First-principles data

formula & symmetry & functional & theoretical energy difference ΔE (absorption onset minus band gap) [eV] & photon energy hν at the 10 per micron onset of direct absorption [eV] & α$_{dir}$(589 nm) [per μm] & photovoltaic efficiency limit of a 0.5 μm film from direct optical transitions [%] \\
\hline
BiNiO3 & P-1 & r2SCAN+U shifted to the HSE06 gap & 0.30 & 1.89 & 20 & 21.0 \\
Br1 Po1 Sc1 & Pmmn & r2SCAN+rVV10 shifted to the HSE06 gap & 0.60 & 2.16 & 8.2 & 15.4 \\
Cu2 La1 O2 Sc1 Se2 & P4mm & r2SCAN shifted to the HSE06 gap & 0.25 & 2.58 & 1.1 & 17.5 \\
Nb2WO6 & P42/mnm & r2SCAN+U shifted to the HSE06 gap & 0.45 & 1.20 & 45 & 9.0 \\